First-principles data

| Crystal | Symmetry | Theory | Remark | Net magnetic moment per formula unit [μB] |
|---|---|---|---|---|
| I2RuZr2 | R-3m | r2SCAN+rVV10 | - | 0.00 |
| BaCu2O14Si4Sr3 | Cm | HSE06 | another spin order may be lower | 2.00 |
| Ni2Te3Tl | P-3m1 | r2SCAN+rVV10 | - | 0.00 |
| La4Al3FeO12 | Im-3m | PBEsol | another spin order may be lower | 4.98 |
| AlGe7O32Zr8 | I-4 | HSE06 | the magnetic order is undecided | 1.00 |
| HgMg2 | R-3m | r2SCAN | - | 0.00 |
| Fe2Mn3O5 | R-3m | PBE | another spin order may be lower | 22.01 |
| BCPa | I41/amd | r2SCAN | - | 0.00 |
| MgY3 | P4/mmm | r2SCAN | - | 0.70 |
| BaH2 | Fm-3m | r2SCAN | - | 0.00 |
| AlAsO4Sn | P-1 | r2SCAN+rVV10 | - | 0.00 |
| L11 CoPt | - | PBE | - | 2.17 |